Computed values

formula	symmetry	system	method	remark	result
MnFeNi2	R3m	-	r2SCAN	doubtful	lowest zone-center optical phonon frequency (negative if imaginary) 96.50 1/cm
Ba3In2O5Cl2	I4/mmm	-	r2SCAN	-	Cl quadrupolar coupling constant CQ (absolute value) 3.87 MHz; highest zero-field quadrupole resonance frequency of the Cl nuclei 1.93 MHz
Fe2Ni3Rh	Cmmm	-	r2SCAN	-	real part of the dielectric function at 633 nm -5.3; ε″(633 nm) 34
MnTi6S12	C2/m	-	r2SCAN	-	product of resistivity and electron mean free path along the least favourable axis 146 ×10⁻¹⁶ Ω m²; spin polarisation of the current -35 %
SrCdHf2N4	R-3m	-	r²SCAN+rVV10	-	average volume per atom 13.3 A^3/atom
C12H9BrN2O	P-1	-	r²SCAN+rVV10	-	CBM effective mass 5.50 m0
Zr3O3N2	Cm	calculated at 300 K	r2SCAN	-	median free path of the heat carriers 93 nm; κ-weighted median phonon speed 3.7 km s⁻¹; κ-weighted median phonon relaxation time 21 ps
Ir5Ni	P4/mmm	-2% biaxial strain in the (110) plane	r2SCAN	-	lowest zone-center optical phonon frequency (negative if imaginary) 81.49 1/cm
La3Ni4In7	C2/m	-	r2SCAN	-	Bader volume averaged over La sites 22.8 Å3; Bader volume averaged over Ni sites 18.4 Å3; Bader volume averaged over In sites 23.1 Å3
Ag2In2GeSe6	Cc	-	r²SCAN + SOC	The undoped crystal's own electrons and holes change the coefficient by 10 μV/K or more up to 10¹⁹ per cm³ at 900 K, and the second set's often at heavier doping and lower temperature too. Those values, of which some even have their sign reversed, hang on the gap, and on giving electrons and holes the same relaxation time. r2SCAN usually makes a gap too narrow. HSE06 gives these bands a gap of 1.34 eV	electrical conductivity per relaxation time σ/τ of the undoped material in its most conductive direction at 600 K 0.0021 ×10¹⁸ per Ω m s; electrical conductivity per relaxation time σ/τ of the undoped material in its most conductive direction at 900 K 0.055 ×10¹⁸ per Ω m s; second-largest principal value of intrinsic σ/τ at 600 K 0.0018 ×10¹⁸ per Ω m s; second-largest principal value of intrinsic σ/τ at 900 K 0.048 ×10¹⁸ per Ω m s; smallest principal value of intrinsic σ/τ at 600 K 0.0018 ×10¹⁸ per Ω m s; smallest principal value of intrinsic σ/τ at 900 K 0.046 ×10¹⁸ per Ω m s
V3Mo5	Im-3m	-	PET-OMAD-S (machine-learned potential)	without LO-TO splitting	maximum zone-center phonon frequency (no LO-TO splitting) 290 1/cm
Na2TlCeI6	R3	-	r²SCAN+U	-	convex hull distance ΔE_hull 25 meV per atom; density ρ 4.44 g cm⁻³
LaPd2SnSb	P4/nmm	-	r2SCAN	-	principal EFG component Vzz at the Sb site 4.57 ×10²¹ V/m²; Sb quadrupolar asymmetry parameter ηQ 0.00; Sb quadrupolar coupling constant CQ (absolute value) 60.0 MHz; highest zero-field quadrupole resonance frequency of the Sb nuclei 18.0 MHz
Sc3BrCl7	Cm	-	r²SCAN+rVV10	-	DOS at the Fermi level 0.42 per eV per atom
Mn3Ni4Al	I4/mmm	-	r2SCAN	-	CIELAB lightness L* 73; CIELAB a* (+ red, − green) 1; b* 5; chroma C* 5
TiRhIrCu	F-43m	-	r2SCAN	-	calculated VBM–CBM gap 0.00 eV
BaPbF6 (barium hexafluoroplumbate(IV))	R-3	sulfur incorporated on the fluorine sublattice	r²SCAN with HSE06 band edges	further charges may be stable	unpaired electron count at charge +3 0.00; unpaired electron count at charge +2 1; unpaired electron count at charge +1 0.00; unpaired electron count at charge 0 1; unpaired electron count at charge -1 0.00
SiC (carborundum)	Pbca	-	r2SCAN	-	magnetic moment 0.00 μB/atom
Ti4Co3Zn	Pmmm	-	r2SCAN	-	Ti 3d PDOS at EF (states/eV/Ti atom) 0.89; Co 3d PDOS at EF (states/eV/Co atom) 0.20; Zn 3d PDOS at EF (states/eV/Zn atom) 0.020
Ta2MnCo3	R-3m	(20-25) facet	r2SCAN	-	E_vac − EF 4.07 eV
Cu2CdGeTe2Se2	C2	interstitial H	HSE06	-	trap level Et − Ev (0/+) 0.79 eV; donor ionization energy (0/+) 0.00 eV
Cm2SnI2	P-3m1	-	HSE06	-	calculated VBM–CBM gap 0.31 eV
LiSr5GdMg5O12	P21	-	HSE06	-	calculated VBM–CBM gap 4.72 eV
K2PbO3 (potassium metaplumbate)	Pnma	-	r2SCAN	-	mean on-site interatomic force constant (IFC) for K 43 N/m; mean on-site interatomic force constant (IFC) for Pb 343 N/m; mean on-site interatomic force constant (IFC) for O 130 N/m
C8H10N2O3	Cc	-	r²SCAN+rVV10	-	calculated VBM–CBM gap 2.82 eV
La3Co2Ge7	Cmmm	-	r2SCAN	-	principal EFG component Vzz at the Co site -3.25 ×10²¹ V/m²; Co quadrupolar asymmetry parameter ηQ 0.26; Co quadrupolar coupling constant CQ (absolute value) 33.1 MHz; highest zero-field quadrupole resonance frequency of the Co nuclei 7.03 MHz
HfSe	P-6m2	-	G₀W₀@HSE06 with spin-orbit coupling	-	G0W0 class margin 0.48 eV
SrAu3Ni2	P6/mmm	-	r2SCAN	-	average volume per atom 18.4 A^3/atom
NaMn3V4O12	C2/m	-	r²SCAN+U	-	CIELAB lightness L* 44; CIELAB a* (+ red, − green) 13; b* -7; chroma C* 15
La2IrPt	P-3m1	-	r2SCAN	-	real part of the dielectric function at 633 nm 3.3; ε″(633 nm) 7.4
KPdZrF7	Pnna	at 300 K	r2SCAN	-	grain-interior phonon thermal conductivity parallel to a at 100 nm grain size 0.93 W/(m·K); b-axis lattice thermal conductivity of a single 100 nm grain 1.0 W/(m·K); lattice thermal conductivity along the c axis within a single 100 nm grain 0.81 W/(m·K)
K2LiVAs2	Ibam	-	r²SCAN+rVV10	-	magnetic moment 0.33 μB/atom